1. CaMg₃ (space group P6₃/mmc): DFT-r2SCAN mean net atomic charge of Ca from Bader analysis 1.22 e, mean net atomic charge of Mg from Bader analysis -0.41 e
2. PbPtSe3 (space group P21/m): r2SCAN+rVV10 ρ 8.74 g/cm³, formation energy ΔEcp relative to the most competing phases 165 meV per atom, E_coh 3.83 eV/atom, DOS at EF 0.16 per eV per atom
3. Y6GeSi2Se3 (space group C2/m): DFT-r2SCAN bare intraband plasma frequency ħω_p 2.09 eV, smallest principal value of unscreened ħω_p 1.86 eV, lowest plasmon energy 15.52 eV, percentage of solar radiation absorbed by an opaque slab 61 %, visible light transmittance of a 10 nm film 43 %, energy width ΔE of the hyperbolic window 0.00 eV
4. BaIn₂O₄ (space group P2₁/c): LAK formation energy -2.2 eV/atom
5. LaMgAg (space group P6̄2m): DFT-r2SCAN superconducting critical temperature Tc at μ* = 0.10 2.9 K, superconducting critical temperature Tc at μ* = 0.16 1.5 K
6. Cr₈P₅(010) slab (space group Amm2), Cr-terminated, with Cr and P beneath: DFT-r2SCAN vacuum work function 4.3 eV
7. cubic Nb₃Ge(110) on monoclinic Lu₂WO₆(001): r2SCAN+rVV10 minimum interfacial distance 2.04 Å, interface dipole potential -0.34 eV
8. cubic CaF₂(111) on monolayer GaSe: r2SCAN+rVV10 (remark: an idealized interface; this method failed its lab check) clamped-ion interfacial 1/C 7.6 m²/F, frozen-ion interfacial contribution to the equivalent oxide thickness 2.6 Å
9. LaIr₆B₄ (space group P6/mmm): DFT-r2SCAN fraction of the positive contribution to thermal expansion canceled by modes with negative Grüneisen parameters at 300 K (r2SCAN) 0.00 %, αV/3 at 300 K (r2SCAN, full QHA) 6.3 10⁻⁶/K
10. Mn₄GeS₈ (space group F222): DFT-r2SCAN compression modulus 26 GPa
11. Ag₃AuIn₈ (space group I4/m): r2SCAN+SOC (remark: doubtful: it includes the strain energy of another functional's geometry) ΔE relative to the P422 configuration 0.770 meV per atom
12. CaPdSeO₆ (space group P312), temperature: 300 K: DFT-r2SCAN phonon frequency below which 50% of the heat is carried 96 cm⁻¹, phonon frequency below which 90% of the heat is carried 189 cm⁻¹